With r2SCAN+rVV10, we obtain for La₄Sb₂AsN₂ in C2/m, No. 12 a size of the As NMR quadrupolar coupling CQ of 38.7 MHz, a highest zero-field quadrupole resonance frequency of the As nuclei of 21.3 MHz, a nitrogen electric field gradient (Vzz) of -1.18 ×10²¹ V/m², an electric field gradient asymmetry η at the nitrogen nucleus of 0.29, a size of the N NMR quadrupolar coupling CQ of 0.582 MHz and a highest zero-field quadrupole resonance frequency of the N nuclei of 0.479 MHz.
Calculations on D019 Zr₃Al with r2SCAN yield a size of the Al NMR quadrupolar coupling CQ of 0.396 MHz and a highest zero-field quadrupole resonance frequency of the Al nuclei of 0.119 MHz.
With r2SCAN, we obtain for BiScWO₆ in P3̄1c, No. 163 a size of the Sc NMR quadrupolar coupling CQ of 8.90 MHz, a highest zero-field quadrupole resonance frequency of the Sc nuclei of 1.91 MHz, a tungsten electric field gradient (Vzz) of 5.87 ×10²¹ V/m², an electric field gradient asymmetry η at the tungsten nucleus of 0.00, an oxygen electric field gradient (Vzz) of 3.62 ×10²¹ V/m² and an electric field gradient asymmetry η at the oxygen nucleus of 0.19.
Calculations on Ta2NbGe6 in C222 with r2SCAN yield a size of the Nb NMR quadrupolar coupling CQ of 12.5 MHz and a highest zero-field quadrupole resonance frequency of the Nb nuclei of 2.08 MHz.
Calculations on Hf₂N in Pnnm, No. 58 with r2SCAN yield a size of the N NMR quadrupolar coupling CQ of 0.171 MHz and a highest zero-field quadrupole resonance frequency of the N nuclei of 0.136 MHz.
Calculations on TlAg(BF₄)₂ in R3̄, No. 148 with r2SCAN yield a size of the B NMR quadrupolar coupling CQ of 0.033 MHz and a highest zero-field quadrupole resonance frequency of the B nuclei of 0.017 MHz.
With r2SCAN, we obtain for Ba2NiPdN in P4/mmm a size of the Ni NMR quadrupolar coupling CQ of 11.2 MHz, a highest zero-field quadrupole resonance frequency of the Ni nuclei of 5.61 MHz, a nitrogen electric field gradient (Vzz) of -2.56 ×10²¹ V/m², an electric field gradient asymmetry η at the nitrogen nucleus of 0.00, a size of the N NMR quadrupolar coupling CQ of 1.26 MHz and a highest zero-field quadrupole resonance frequency of the N nuclei of 0.948 MHz.
Calculations on CeGeOSe₂ in P2₁/m, No. 11 with r2SCAN yield a size of the O NMR quadrupolar coupling CQ of 0.464 MHz and a highest zero-field quadrupole resonance frequency of the O nuclei of 0.138 MHz.
With r2SCAN, we obtain for ScMgAu₄Al₂ in R3̄m, No. 166 a size of the Mg NMR quadrupolar coupling CQ of 0.243 MHz, a highest zero-field quadrupole resonance frequency of the Mg nuclei of 0.073 MHz, an aluminum electric field gradient (Vzz) of 0.96 ×10²¹ V/m², an electric field gradient asymmetry η at the aluminum nucleus of 0.00, a size of the Al NMR quadrupolar coupling CQ of 3.41 MHz and a highest zero-field quadrupole resonance frequency of the Al nuclei of 1.02 MHz.
Calculations on Pt₆InBi in P4/mmm, No. 123 with r2SCAN yield a size of the Bi NMR quadrupolar coupling CQ of 53.7 MHz and a highest zero-field quadrupole resonance frequency of the Bi nuclei of 8.95 MHz.
Calculations on NaLiCo2Cl6 in C2/c with r2SCAN+U+rVV10 yield a size of the Li NMR quadrupolar coupling CQ of 0.087 MHz, a highest zero-field quadrupole resonance frequency of the Li nuclei of 0.044 MHz, a cobalt electric field gradient (Vzz) of -0.89 ×10²¹ V/m², an electric field gradient asymmetry η at the cobalt nucleus of 0.27, a size of the Co NMR quadrupolar coupling CQ of 9.06 MHz and a highest zero-field quadrupole resonance frequency of the Co nuclei of 1.93 MHz.
Calculations on La₄BBrCl₄ in C2/m, No. 12 with r2SCAN+rVV10 yield a size of the Br NMR quadrupolar coupling CQ of 57.0 MHz and a highest zero-field quadrupole resonance frequency of the Br nuclei of 28.5 MHz.
With r2SCAN+rVV10, we obtain for CrVSe₄ in P2/m, No. 10 a size of the V NMR quadrupolar coupling CQ of 4.09 MHz and a highest zero-field quadrupole resonance frequency of the V nuclei of 0.841 MHz.
With r2SCAN, we obtain for RbOsV₂O₈ in C2/m, No. 12 a size of the V NMR quadrupolar coupling CQ of 2.78 MHz and a highest zero-field quadrupole resonance frequency of the V nuclei of 0.538 MHz.
With r2SCAN, we obtain for Hf₂Pd₆Au in C2/m, No. 12 a size of the Hf NMR quadrupolar coupling CQ of 333 MHz.
With r2SCAN, we obtain for pentlandite-type Co₈RuS₈ a size of the Ru NMR quadrupolar coupling CQ of 6.00 MHz and a highest zero-field quadrupole resonance frequency of the Ru nuclei of 1.73 MHz.
With r2SCAN+rVV10, we obtain for Y₅RuSb₂ in Pnma, No. 62 a size of the Sb NMR quadrupolar coupling CQ of 53.4 MHz and a highest zero-field quadrupole resonance frequency of the Sb nuclei of 14.1 MHz.
With r2SCAN, we obtain for Mg₄RuGa₅ in I4mm, No. 107 a size of the Ru NMR quadrupolar coupling CQ of 40.9 MHz and a highest zero-field quadrupole resonance frequency of the Ru nuclei of 12.3 MHz.
With r2SCAN+rVV10, we obtain for ZnC₄N₂S₄O₈F₁₂ in P2₁/c, No. 14 a size of the N NMR quadrupolar coupling CQ of 4.44 MHz and a highest zero-field quadrupole resonance frequency of the N nuclei of 3.67 MHz.
Calculations on ScTi₂Fe₉ in R3̄m, No. 166 with r2SCAN yield a size of the Ti NMR quadrupolar coupling CQ of 2.33 MHz and a highest zero-field quadrupole resonance frequency of the Ti nuclei of 0.499 MHz.
Calculations on SrLa2Ru in R-3m with r2SCAN yield a size of the La NMR quadrupolar coupling CQ of 18.3 MHz, a highest zero-field quadrupole resonance frequency of the La nuclei of 3.92 MHz, a ruthenium electric field gradient (Vzz) of -2.58 ×10²¹ V/m², an electric field gradient asymmetry η at the ruthenium nucleus of 0.00, a size of the Ru NMR quadrupolar coupling CQ of 28.7 MHz and a highest zero-field quadrupole resonance frequency of the Ru nuclei of 8.61 MHz.
Calculations on RbNa2AlF6 in P21/c with r2SCAN yield a size of the Na NMR quadrupolar coupling CQ of 1.89 MHz, a highest zero-field quadrupole resonance frequency of the Na nuclei of 1.03 MHz, an aluminum electric field gradient (Vzz) of -0.51 ×10²¹ V/m², an electric field gradient asymmetry η at the aluminum nucleus of 0.89, a size of the Al NMR quadrupolar coupling CQ of 1.79 MHz and a highest zero-field quadrupole resonance frequency of the Al nuclei of 0.483 MHz.
Calculations on C18H28CoN14O2S2 in P-1 with r2SCAN+rVV10 yield a size of the O NMR quadrupolar coupling CQ of 8.81 MHz, a highest zero-field quadrupole resonance frequency of the O nuclei of 2.39 MHz, a sulfur electric field gradient (Vzz) of 20.7 ×10²¹ V/m², an electric field gradient asymmetry η at the sulfur nucleus of 0.03, a size of the S NMR quadrupolar coupling CQ of 34.8 MHz and a highest zero-field quadrupole resonance frequency of the S nuclei of 17.4 MHz.
Calculations on Ba₂H₃Cl in P3̄m1, No. 164 with r2SCAN yield a size of the Cl NMR quadrupolar coupling CQ of 1.10 MHz and a highest zero-field quadrupole resonance frequency of the Cl nuclei of 0.548 MHz.
Calculations on NaSrTmCl₆ in P3̄1c, No. 163 with r2SCAN+rVV10 yield a size of the Sr NMR quadrupolar coupling CQ of 23.0 MHz, a highest zero-field quadrupole resonance frequency of the Sr nuclei of 3.84 MHz, a chlorine electric field gradient (Vzz) of -4.43 ×10²¹ V/m², an electric field gradient asymmetry η at the chlorine nucleus of 0.71, a size of the Cl NMR quadrupolar coupling CQ of 8.76 MHz and a highest zero-field quadrupole resonance frequency of the Cl nuclei of 4.73 MHz.
With r2SCAN, we obtain for Sr₈In₂Ge in C2/m, No. 12 a size of the Ge NMR quadrupolar coupling CQ of 17.6 MHz and a highest zero-field quadrupole resonance frequency of the Ge nuclei of 2.87 MHz.
With r2SCAN+rVV10, we obtain for CsLiPtCl₆ in P312, No. 149 a size of the Li NMR quadrupolar coupling CQ of 0.025 MHz, a highest zero-field quadrupole resonance frequency of the Li nuclei of 0.013 MHz, a chlorine electric field gradient (Vzz) of 27.2 ×10²¹ V/m², an electric field gradient asymmetry η at the chlorine nucleus of 0.15, a size of the Cl NMR quadrupolar coupling CQ of 53.8 MHz and a highest zero-field quadrupole resonance frequency of the Cl nuclei of 27.0 MHz.
With r2SCAN, we obtain for SrTi₂Sb₂O in P4/mmm, No. 123 a size of the Ti NMR quadrupolar coupling CQ of 40.9 MHz, a highest zero-field quadrupole resonance frequency of the Ti nuclei of 8.76 MHz, an antimony electric field gradient (Vzz) of -3.60 ×10²¹ V/m², an electric field gradient asymmetry η at the antimony nucleus of 0.00, a size of the Sb NMR quadrupolar coupling CQ of 47.3 MHz and a highest zero-field quadrupole resonance frequency of the Sb nuclei of 14.2 MHz.
With r2SCAN, we obtain for CaScMg₂Pd₄ in R3̄m, No. 166 a size of the Sc NMR quadrupolar coupling CQ of 3.15 MHz, a highest zero-field quadrupole resonance frequency of the Sc nuclei of 0.675 MHz, a magnesium electric field gradient (Vzz) of 0.34 ×10²¹ V/m², an electric field gradient asymmetry η at the magnesium nucleus of 0.00, a size of the Mg NMR quadrupolar coupling CQ of 1.61 MHz and a highest zero-field quadrupole resonance frequency of the Mg nuclei of 0.484 MHz.
Calculations on C13H18ClNO2S in P-1 with r2SCAN+rVV10 yield a size of the S NMR quadrupolar coupling CQ of 5.62 MHz, a highest zero-field quadrupole resonance frequency of the S nuclei of 2.82 MHz, a chlorine electric field gradient (Vzz) of 33.0 ×10²¹ V/m², an electric field gradient asymmetry η at the chlorine nucleus of 0.01, a size of the Cl NMR quadrupolar coupling CQ of 65.1 MHz and a highest zero-field quadrupole resonance frequency of the Cl nuclei of 32.6 MHz.
With r2SCAN, we obtain for MgGaAs in C2, No. 5 a size of the Ga NMR quadrupolar coupling CQ of 50.4 MHz, a highest zero-field quadrupole resonance frequency of the Ga nuclei of 26.7 MHz, an arsenic electric field gradient (Vzz) of 11.5 ×10²¹ V/m², an electric field gradient asymmetry η at the arsenic nucleus of 0.83, a size of the As NMR quadrupolar coupling CQ of 86.2 MHz and a highest zero-field quadrupole resonance frequency of the As nuclei of 47.8 MHz.
With r2SCAN, we obtain for LaMnRuGe₂ in I4̄m2, No. 119 a size of the Mn NMR quadrupolar coupling CQ of 13.5 MHz, a highest zero-field quadrupole resonance frequency of the Mn nuclei of 4.05 MHz, a ruthenium electric field gradient (Vzz) of -1.36 ×10²¹ V/m², an electric field gradient asymmetry η at the ruthenium nucleus of 0.00, a size of the Ru NMR quadrupolar coupling CQ of 15.1 MHz and a highest zero-field quadrupole resonance frequency of the Ru nuclei of 4.54 MHz.